Calculated properties

Q: What does LDA give for FeS6F2 in P-1 (spins ferromagnetic) (remark: doubtful: the gap is so narrow that the bands may be inverted)?
A: The hole effective mass mh* harmonically averaged over directions is 3.204 m₀.

Q: What does BEEF-vdW give for C2HgN2Te2 in P21/c?
A: The hole effective mass mh* harmonically averaged over directions is 1.135 m₀.

Q: What does MGGAC give for TiHfS3Se in P3m1?
A: The hole effective mass mh* harmonically averaged over directions is 0.235 m₀.

Task: estimate the PBEsol result for LiYTe2 in I41/amd.
Answer: hole effective mass mh* harmonically averaged over directions 0.320 m₀, Voigt–Reuss–Hill shear modulus 25.07 GPa, Hill-averaged Young's modulus 62.52 GPa, c11 111.5 GPa and c12 18.93 GPa

Task: estimate the r2SCAN result for Sr3TaN3 in Cmcm (remark: doubtful).
Answer: hole effective mass mh* harmonically averaged over directions 1.373 m₀

Task: estimate the PBEsol result for CaAl2Se2S2 in P-4 (remark: doubtful).
Answer: hole effective mass mh* harmonically averaged over directions 1.305 m₀

Q: What does mTASK give for SrTlAlTeSe3 in Aem2 (remark: doubtful)?
A: The hole effective mass mh* harmonically averaged over directions is 1.752 m₀.

Task: estimate the r2SCAN result for LiBSe2 in I-42d.
Answer: hole effective mass mh* harmonically averaged over directions 0.391 m₀ and median energy of optical excitations 6.380 eV

Q: What does PBEsol give for Zr2SnSiO8 in Imm2?
A: The hole effective mass mh* harmonically averaged over directions is 1.713 m₀.

Q: What does r2SCAN give for CsRbC2N2 in Pc (superlattice, 2/2 stacking)?
A: The hole effective mass mh* harmonically averaged over directions is 3.056 m₀ and the median energy of optical excitations is 11.05 eV.

Task: estimate the r2SCAN result for CdHgZn3Te5 in Cm.
Answer: hole effective mass mh* harmonically averaged over directions 0.196 m₀

Task: estimate the r2SCAN+rVV10 result for KSr2AsO in P4/mmm.
Answer: hole effective mass mh* harmonically averaged over directions 0.332 m₀

Q: What does vdW-DF-cx give for C18H10Cl2O2S2 in P-1 (at 0.5 GPa) (remark: doubtful)?
A: The hole effective mass mh* harmonically averaged over directions is 6.551 m₀.

Q: What does r2SCAN give for potassium hexafluorotantalate in R-3m?
A: The hole effective mass mh* harmonically averaged over directions is 3.607 m₀ and the total energy with respect to the R-3 structure is -7.45 meV atom⁻¹.

Task: estimate the AM05 result for SrMg2Sb2O8 in P-3 (remark: doubtful).
Answer: hole effective mass mh* harmonically averaged over directions 7.023 m₀

Task: estimate the LDA+U result for YGeTe3 in P-31m.
Answer: hole effective mass mh* harmonically averaged over directions 0.429 m₀